According to PBEsol, Co3Ni (Pm-3m, cubic) has a unit cell volume of 41.62 Å³, a number of atoms in the cell of 4 and a volume per atom of 10.41 Å³.
According to r²SCAN, Mo4Ru5Al (P4/mmm) has a unit cell volume of 143.7 Å³, a number of formula units Z of 1 and a volume per atom of 14.37 Å³.
At the PBEsol level, K2InBiI6 (R3, rhombohedral) shows a unit cell volume (hexagonal axes) of 1355 Å³ and a number of formula units Z of 3.
At the PBE level, Ba2MnNbO6 (I4/mmm) shows a unit cell volume of 275.0 Å³, a number of formula units Z of 2 and a volume per atom of 13.75 Å³.